Calculated properties

When interstitial H in Rb2Se2 (P-62m) is calculated with r2SCAN+rVV10 with HSE06 band edges (remark: further charges may be stable), the no-phonon line energy for electron trapping by the defect in charge state 0 is 0.90 eV, the reorganization energy for electron capture by the q = 0 defect is 0.55 eV, the average phonon energy for electron capture in charge state 0 is 23 meV, the Huang–Rhys factor S (lower bound, electron capture, q = 0) is 24.1 and the classical barrier for nonradiative electron capture in the 0 charge state is 0.06 eV. We ran r2SCAN with HSE06 band edges on Tm at the Cu position in sulvanite Cu3NbS4 and found that its no-phonon line energy for electron trapping by the defect in charge state +2 is 1.48 eV, its reorganization energy for electron capture by the q = +2 defect is 0.17 eV, its average phonon energy for electron capture in charge state +2 is 29 meV, its Huang–Rhys factor S (lower bound, electron capture, q = +2) is 5.9, its classical barrier for nonradiative electron capture in the +2 charge state is 2.58 eV and its peak photon energy emitted if electron capture by the +2 charge state is radiative is 1.31 eV. When N at the O position in ordered Hf0.875Ti0.125O2 (P1) (on the 1a site, fractional coordinates 0.88, 0.13, 0.76) is calculated with r2SCAN with HSE06 band edges (remark: further charges may be stable), the no-phonon line energy for electron trapping by the defect in charge state 0 is 3.30 eV, the reorganization energy for electron capture by the q = 0 defect is 1.19 eV, the average phonon energy for electron capture in charge state 0 is 55 meV, the Huang–Rhys factor S (lower bound, electron capture, q = 0) is 21.8 and the peak photon energy emitted if electron capture by the 0 charge state is radiative is 2.11 eV. We ran r2SCAN with HSE06 band edges on an O monovacancy in SrWON2 (P1) (on the 1a site, fractional coordinates 0.49, 0.0, 0.04) (remark: further charges may be stable) and found that its ZPL energy for hole capture by the 0 charge state is 1.08 eV, its reorganization energy for hole capture by the q = 0 defect is 0.18 eV, its luminescence band maximum for radiative capture of a hole by the defect with charge 0 is 0.90 eV and its PL FWHM (300 K, hole capture, initial charge 0) is 0.23 eV. When interstitial P in wurtzite GaP (P63mc) is calculated with r2SCAN with HSE06 band edges, the ZPL energy for hole capture by the -1 charge state is 1.16 eV, the reorganization energy for hole capture by the q = -1 defect is 0.28 eV, the mean phonon energy of the q → q + 1 hole-capture transition with q = -1 is 28 meV, the lower bound on the Huang–Rhys factor S for hole capture in charge state -1 is 9.9, the classical barrier height Eb for nonradiative h⁺ capture at q = -1 is 0.69 eV and the luminescence band maximum for radiative capture of a hole by the defect with charge -1 is 0.88 eV. We ran DD-RSH-CAM on an O monovacancy in BaLu2O4 (Pnma) (Wyck. 4c, x/a = 0.07, y/b = 0.25, z/c = 0.57) (remark: further charges may be stable) and found that its ZPL energy for hole capture by the +1 charge state is 3.81 eV, its reorganization energy for hole capture by the q = +1 defect is 0.99 eV, its mean phonon energy of the q → q + 1 hole-capture transition with q = +1 is 47 meV, its lower bound on the Huang–Rhys factor S for hole capture in charge state +1 is 20.9, its classical barrier height Eb for nonradiative h⁺ capture at q = +1 is 2.00 eV and its luminescence band maximum for radiative capture of a hole by the defect with charge +1 is 2.81 eV. When F at the O position in Hf3SiO8 (I-42m) (Wyck. 8i, x/a = 0.19, y/b = 0.19, z/c = 0.16) is calculated with r2SCAN with HSE06 band edges (remark: further charges may be stable), the ZPL energy for hole capture by the 0 charge state is 5.43 eV, the reorganization energy for hole capture by the q = 0 defect is 1.05 eV, the mean phonon energy of the q → q + 1 hole-capture transition with q = 0 is 66 meV, the classical barrier height Eb for nonradiative h⁺ capture at q = 0 is 4.54 eV, the luminescence band maximum for radiative capture of a hole by the defect with charge 0 is 4.38 eV and the PL FWHM (300 K, hole capture, initial charge 0) is 0.67 eV. When F on O's site in C15H13ClN2O2S (P-1) (site 2i at 0.43 0.43 0.11) is calculated with r2SCAN+rVV10 with HSE06 band edges, the no-phonon line energy for electron trapping by the defect in charge state +1 is 2.11 eV, the reorganization energy for electron capture by the q = +1 defect is 0.29 eV, the average phonon energy for electron capture in charge state +1 is 149 meV, the peak photon energy emitted if electron capture by the +1 charge state is radiative is 1.82 eV and the PL band width W(300 K) for electron capture by the +1 state is 0.49 eV. We ran r2SCAN with HSE06 band edges on interstitial O in Zn2SnO4 (Cmmm) (remark: further charges may be stable) and found that its ZPL energy for hole capture by the -2 charge state is 2.04 eV, its reorganization energy for hole capture by the q = -2 defect is 0.69 eV, its mean phonon energy of the q → q + 1 hole-capture transition with q = -2 is 55 meV, its lower bound on the Huang–Rhys factor S for hole capture in charge state -2 is 12.5, its classical barrier height Eb for nonradiative h⁺ capture at q = -2 is 0.66 eV and its luminescence band maximum for radiative capture of a hole by the defect with charge -2 is 1.35 eV. When O vacancy in Ba2Ga6O11 (Pnnm) (site 8h at 0.18 0.55 0.16) is calculated with r2SCAN with HSE06 band edges (remark: further charges may be stable), the ZPL energy for hole capture by the 0 charge state is 2.68 eV, the reorganization energy for hole capture by the q = 0 defect is 1.24 eV, the mean phonon energy of the q → q + 1 hole-capture transition with q = 0 is 52 meV, the lower bound on the Huang–Rhys factor S for hole capture in charge state 0 is 23.7, the classical barrier height Eb for nonradiative h⁺ capture at q = 0 is 0.42 eV and the luminescence band maximum for radiative capture of a hole by the defect with charge 0 is 1.44 eV. We ran r2SCAN with HSE06 band edges on O at the F position in Cs2LiAl3F12 (R-3m) (Wyck. 18h, x/a = 0.13, y/b = 0.87, z/c = 0.18) and found that its no-phonon line energy for electron trapping by the defect in charge state 0 is 5.42 eV, its reorganization energy for electron capture by the q = 0 defect is 2.12 eV, its average phonon energy for electron capture in charge state 0 is 62 meV, its Huang–Rhys factor S (lower bound, electron capture, q = 0) is 34.2 and its peak photon energy emitted if electron capture by the 0 charge state is radiative is 3.30 eV. We ran r2SCAN with HSE06 band edges on Re at the Mo position in LiInMo3O8 (P3m1) (remark: further charges may be stable) and found that its ZPL energy for hole capture by the 0 charge state is 1.51 eV, its reorganization energy for hole capture by the q = 0 defect is 0.47 eV, its mean phonon energy of the q → q + 1 hole-capture transition with q = 0 is 70 meV, its lower bound on the Huang–Rhys factor S for hole capture in charge state 0 is 6.8 and its luminescence band maximum for radiative capture of a hole by the defect with charge 0 is 1.04 eV.